{"formula": "MnSr2Cl6", "sg": "P21/c", "xc": "r2SCAN+U+rVV10", "unit cell volume (Z = 2) [Å³]": 451.6}